DFT results

r2SCAN with spin–orbit coupling predicts that electron carriers in tetragonal cesium palladium hydride Cs₃PdH₅ [P4/mbm] has a highest power factor over relaxation time (with a coefficient of at least 100 microvolt per K, 300 K) of 9.4 ×10¹⁰ W/(m K² s).

r2SCAN with spin–orbit coupling gives hole-type charge carriers in rhombohedral CaHf(BO₃)₂ [R-3] a highest power factor over relaxation time (300 K) of 20 ×10¹⁰ W/(m K² s), a highest power factor over relaxation time (600 K) of 32 ×10¹⁰ W/(m K² s) and a highest power factor over relaxation time (900 K) of 34 ×10¹⁰ W/(m K² s).